Simulation summary

Compound	Space group	System	Theory	Remark	Result
monoclinic hafnium oxide	-	Mg_Hf-Mg_Hf	HSE06 hybrid DFT	the host may rearrange around Mg_Hf–Mg_Hf(+1); a lower state of Mg_Hf–Mg_Hf(+1) may be missing; the host may rearrange around Mg_Hf(+1)	pairing energy (Mg_Hf^{0} + Mg_Hf^{+1} -> (Mg_Hf-Mg_Hf)^{+1}, isolated defects minus complex) 0.69 eV
α-SnO	P4/nmm	Ga on Sn's site next to N on O's site	HSE06 hybrid DFT	-	pairing energy (Fermi energy at the valence band edge, isolated defects minus complex) 0.49 eV; pairing energy (Fermi energy at mid-gap, isolated defects minus complex) 0.27 eV; pairing energy (Fermi energy at the conduction band edge, isolated defects minus complex) -0.30 eV; pairing energy (neutral defects, isolated defects minus complex) 0.65 eV
cubic yttrium oxide	Ia-3, cubic	H_i-H_i	HSE06 hybrid DFT	-	pairing energy (Fermi level at the host's own trapped hole's level, isolated defects minus complex) -0.24 eV; pairing energy (Fermi energy at mid-gap, isolated defects minus complex) -0.24 eV; pairing energy (Fermi energy at the conduction band edge, isolated defects minus complex) -0.32 eV; pairing energy (neutral defects, isolated defects minus complex) 3.80 eV
ordered Hf0.5Zr0.5O2	Pc, monoclinic	Sr_Hf-Ti_Hf, ordered alloy phase	PBE0	-	pairing energy (Sr_Hf^{-2} + Ti_Hf^{0} -> (Sr_Hf-Ti_Hf)^{-2}, isolated defects minus complex) 0.34 eV; pairing energy (Sr_Hf^{-2} + Ti_Hf^{-1} -> (Sr_Hf-Ti_Hf)^{-3}, isolated defects minus complex) -0.19 eV; pairing energy (Sr_Hf^{-2} + Ti_Hf^{-2} -> (Sr_Hf-Ti_Hf)^{-4}, isolated defects minus complex) -0.44 eV
beta-silicon nitride	P63/m, hexagonal	P_Si-P_Si	r2SCAN meta-GGA	P_Si–P_Si(-6) may not be converged; some electrons of P_Si–P_Si(-6) may be the host's own; some electrons of P_Si(-3) may be the host's own	pairing energy (P_Si^{-3} + P_Si^{-3} -> (P_Si-P_Si)^{-6}, isolated defects minus complex) -1.78 eV
2H-tungsten diselenide	-	Cl_Se-O_Se	r2SCAN meta-GGA	-	pairing energy (Cl_Se^{+1} + O_Se^{0} -> (Cl_Se-O_Se)^{+1}, isolated defects minus complex) 0.12 eV
wurtzite gallium nitride	P63mc, hexagonal	Cd_Ga-H_i	r2SCAN meta-GGA	-	pairing energy (Cd_Ga^{-1} + H_i^{+1} -> (Cd_Ga-H_i)^{0}, isolated defects minus complex) 1.16 eV
sapphire (alumina)	-	Zn_Al-v_Al	PBE0	Zn_Al–v_Al(+1) can rearrange into a lower defect; Zn_Al–v_Al can rearrange into a lower defect; the host may rearrange around v_Al(+1); v_Al can rearrange into a lower defect	pairing energy (Zn_Al^{0} + v_Al^{+1} -> (Zn_Al-v_Al)^{+1}, isolated defects minus complex) 0.44 eV
beta-Ga2O3	C2/m	In on Ga's site next to a vacancy of Ga	r2SCAN meta-GGA	In_Ga–v_Ga can rearrange into a lower defect; v_Ga can rearrange into a lower defect	pairing energy (In_Ga^{0} + v_Ga^{0} -> (In_Ga-v_Ga)^{0}, isolated defects minus complex) 0.22 eV; pairing energy (In_Ga^{0} + v_Ga^{-1} -> (In_Ga-v_Ga)^{-1}, isolated defects minus complex) 0.21 eV
hexagonal lanthanum oxide	P-3m1, trigonal	N_O-Sr_La	HSE06 hybrid DFT	the host may rearrange around N_O–Sr_La(+4); N_O–Sr_La(+4) may not be converged; the host may rearrange around N_O(+5); N_O(+5) may not be converged	pairing energy (N_O^{+5} + Sr_La^{-1} -> (N_O-Sr_La)^{+4}, isolated defects minus complex) 1.25 eV
c-silicon	-	In_Si-S_Si	HSE06 hybrid DFT	-	pairing energy (Fermi energy at the valence band edge, isolated defects minus complex) 1.62 eV; pairing energy (Fermi energy at mid-gap, isolated defects minus complex) 1.72 eV; pairing energy (Fermi energy at the conduction band edge, isolated defects minus complex) 1.11 eV; pairing energy (neutral defects, isolated defects minus complex) 2.12 eV
zinc-blende GaAs	F-43m	Ga on As's site next to O on As's site	HSE06 hybrid DFT	the host may rearrange around O_As(-1)	pairing energy (Fermi energy at the conduction band edge, isolated defects minus complex) 0.10 eV
wurtzite ZnO	P63mc	Mg on Zn's site next to N on O's site	HSE06 hybrid DFT	the host may rearrange around Mg_Zn–N_O(+3); the host may rearrange around N_O(+3)	pairing energy (Mg_Zn^{0} + N_O^{+3} -> (Mg_Zn-N_O)^{+3}, isolated defects minus complex) -0.19 eV
rutile GeO2	P42/mnm	Sb on Ge's site next to interstitial H	HSE06 hybrid DFT	-	pairing energy (Fermi energy at the valence band edge, isolated defects minus complex) -0.51 eV; pairing energy (Fermi energy at mid-gap, isolated defects minus complex) -0.51 eV; pairing energy (Fermi energy at the conduction band edge, isolated defects minus complex) -0.51 eV; pairing energy (neutral defects, isolated defects minus complex) -0.51 eV
quartz (silica)	P3221, trigonal	C_O-Na_i	HSE06 hybrid DFT	C_O–Na_i(+3) may not be converged; the host may rearrange around C_O–Na_i(+3)	pairing energy (Fermi energy at the valence band edge, isolated defects minus complex) -1.60 eV
BN	F-43m	vacancy of N next to interstitial H	HSE06 hybrid DFT	the atom fills the vacancy; v_N–H_i can rearrange into a lower defect; v_N can rearrange into a lower defect	pairing energy (Fermi energy at the valence band edge, isolated defects minus complex) 2.14 eV; pairing energy (Fermi energy at mid-gap, isolated defects minus complex) 3.27 eV